Computed values

MgIr3 in Imm2 / DFT-r2SCAN / interband ε2 (0.5 eV): 52 / interband ε2 (0.75 eV): 49 / interband ε2 (1 eV): 44 / interband ε2 (1.25 eV): 43 / interband ε2 (1.5 eV): 46 / interband ε2 (2 eV): 29
CuAu9In2 in P4/mmm / DFT-r2SCAN / interband ε2 (0.5 eV): 74 / interband ε2 (0.75 eV): 24 / interband ε2 (1 eV): 11 / interband ε2 (1.25 eV): 6.3 / interband ε2 (1.5 eV): 5.5 / interband ε2 (2 eV): 7.9
SnMo6S8 in R-3 / DFT-r2SCAN / interband ε2 (0.5 eV): 14 / interband ε2 (0.75 eV): 6.2 / interband ε2 (1 eV): 4.1 / interband ε2 (1.25 eV): 2.5 / interband ε2 (1.5 eV): 11 / interband ε2 (2 eV): 12
pentanickel tetraphosphide in P63mc / DFT-r2SCAN / interband ε2 (0.5 eV): 53 / interband ε2 (0.75 eV): 36 / interband ε2 (1 eV): 28 / interband ε2 (1.25 eV): 31 / interband ε2 (1.5 eV): 27 / interband ε2 (2 eV): 21
Ca3Ni7C2 in R-3m / DFT-r2SCAN / interband ε2 (0.5 eV): 83 / interband ε2 (0.75 eV): 36 / interband ε2 (1 eV): 30 / interband ε2 (1.25 eV): 28 / interband ε2 (1.5 eV): 25 / interband ε2 (2 eV): 15
Ba3Ga2Si4 in C2/m / DFT-r2SCAN / interband ε2 (0.5 eV): 28 / interband ε2 (0.75 eV): 27 / interband ε2 (1 eV): 21 / interband ε2 (1.25 eV): 14 / interband ε2 (1.5 eV): 8.3 / interband ε2 (2 eV): 7.1
Zr3NiSi3 in C2/m / DFT-r2SCAN / interband ε2 (3 eV): 15 / interband ε2 (5 eV): 11
Pt3Au2In8 in Cmmm / DFT-r2SCAN / interband ε2 (0.5 eV): 84 / interband ε2 (0.75 eV): 58 / interband ε2 (1 eV): 42 / interband ε2 (1.25 eV): 28 / interband ε2 (1.5 eV): 22 / interband ε2 (2 eV): 20